Calculated properties

Au1 F6 Ga1 Na2 (C2/m) by DFT (PBEsol) => average Na-site bond length (4 nearest neighbors) 2.289 angstrom
Pd6 Sb3 Sr2 (P-62m) by DFT (r2SCAN) => unscreened plasma energy of the conduction electrons 2.78 eV, lowest unscreened intraband plasma energy over electric-field directions 2.62 eV, lowest plasmon energy 11.91 eV, total solar absorptance of an opaque surface 45 %, visible transmittance T_vis at a film thickness of 10 nm 26 %, hyperbolic bandwidth 0.00 eV
Cu2 Sn5 Yb4 (Pmmn) by DFT (r2SCAN) => Yb 5d partial density of states at the Fermi level per eV per Yb atom 0.27, Yb 4f partial density of states at the Fermi level per eV per Yb atom 2.02, Cu 3d partial density of states at the Fermi level per eV per Cu atom 0.087, Sn 5s partial density of states at the Fermi level per eV per Sn atom 0.030, Sn 5p partial density of states at the Fermi level per eV per Sn atom 0.28
C1 Cs3 O8 V1 (Cm), at T = 300 K by DFT (r2SCAN) => median heat-carrier speed 1.6 km/s
B2 Ba1 O5 Zn1 (C2) by r²SCAN shifted to the HSE06 gap => RI (long-wavelength limit) 1.67, ε∞ 2.78, real part of the complex refractive index at 589 nm 1.68, optical birefringence (λ → ∞) 0.073, double refraction for 589 nm light 0.077, constringence 63
F3 Mn1 (P21/c) by r²SCAN+U => magnetisation μ0M 0.93 T
C2 Ru1 Th1 (P41) by DFT (r2SCAN) => net magnetization 0.0 Bohr magnetons per atom
In3 Ru2 Sc3 (P-62m), Cd-for-In substitution, 1 in every 9 substituted by r²SCAN+SOC => DOS near EF (about ±0.4 eV) 0.656 states/eV per atom
Ag2 Cr1 Pd5 (I4/mmm) by DFT (r2SCAN) => formation energy per atom -0.1 eV per atom
Cu1 Ho1 S2 (Pnma) by DFT (r2SCAN) => average phonon frequency of the Ho atoms 104 cm-1, average phonon frequency of the Cu atoms 102 cm-1, average phonon frequency of the S atoms 249 cm-1
Sr3Co2IrO9 (C2) by r²SCAN+U => shear elastic modulus 57.1 GPa, Young's modulus E 152 GPa, Poisson ratio 0.33, mass density 6.58 g/cm³, B 149 GPa, Ranganathan–Ostoja-Starzewski anisotropy index 1.1
HoAl3(BO3)4 (R32), (10-11) surface, ending in O over O and B, from the bulk band edges by hybrid DFT (HSE06) (remark: 4f levels left out) => surface ionization energy 8.7 eV
Ge2 Mn1 Pd8 (Cm) by DFT (r2SCAN) => ρλ product along the least favorable axis 23.0 ×10⁻¹⁶ Ω m²
Ni3B contact to AlN(000-1) by r²SCAN with HSE06 band edges (remark: this method failed its lab check) => n-type barrier height 2.48 eV, p-type barrier height 3.13 eV
amorphous Fe68B21Co11 by DFT (r2SCAN) (remark: a learned potential made the glass) => ρ 7.44 g/cm³
At1 Mg1 Na1 Ni1 O6 (P312) by r²SCAN+U => Na-site Vzz -0.079 ×10²¹ V/m², η of the EFG at Na 0.01, Na quadrupolar coupling magnitude 0.200 MHz, highest zero-field quadrupole resonance frequency of the Na nuclei 0.100 MHz, Mg-site Vzz 1.12 ×10²¹ V/m², η of the EFG at Mg 0.00
Hf2Ta3Si4 (Pnma) by DFT (r2SCAN) => shear elastic modulus 116 GPa, Young's modulus E 290 GPa
Ir2 Ru1 Si2 (11-20) (P-3m1), 11.9 Å thick film by OFR2 => E_vac − EF 4.9 eV
Mg6 S1 Se5 (P31m) by DFT (r2SCAN) => theoretical energy band gap 3.5 eV
Ba2 Ca2 S1 Sb2 (I4/mmm) by r²SCAN+rVV10 => Ba-site Vzz -7.68 ×10²¹ V/m², η of the EFG at Ba 0.00, Ba quadrupolar coupling magnitude 43.8 MHz, highest zero-field quadrupole resonance frequency of the Ba nuclei 21.9 MHz, Ca-site Vzz -5.11 ×10²¹ V/m², η of the EFG at Ca 0.12
Au1 In1 Se2 (I-42m) by AMSET (on r²SCAN's bands) => electron mobility (μe) of the cell's absorber 40.2 cm²/Vs, μp in the cell 5.6 cm²/Vs
Ag1 P2 Sc1 Se6 (P-31c), Cl-for-Se substitution, in the growth regime where the defect forms most readily by r²SCAN+rVV10 with HSE06 band edges => formation energy with the Fermi level at midgap 1.23 eV
Bi1 F6 Li1 (R-3), mobile electrons by r²SCAN + SOC => 300 K Seebeck coefficient when doped to 1e+18 carriers per cubic centimeter -526 μV/K, 300 K Seebeck coefficient when doped to 1e+19 carriers per cubic centimeter -330 μV/K, 300 K Seebeck coefficient when doped to 1e+20 carriers per cubic centimeter -150 μV/K, 300 K Seebeck coefficient when doped to 1e+21 carriers per cubic centimeter -42 μV/K
Ba1 Cl6 La1 Na1 (P3) by MACE-MPA-0 (machine-learned potential) => K0 33 GPa